According to r²SCAN+rVV10, S2Sb in C2/m, No. 12 has a ΔEf of -0.2 eV/atom.